Simulation summary

compound, symmetry, theory, net moment [μB per atom]
Bi2CdSe, "R-3m, rhombohedral", r2SCAN+rVV10, 0.0
Au2GaAl3, P-4m2, DFT-r2SCAN, 0.0
AlB2, "P6/mmm, hexagonal", DFT-PBEsol, 0.0
Pd3Li13, "C2/m, monoclinic", DFT-r2SCAN, 0.0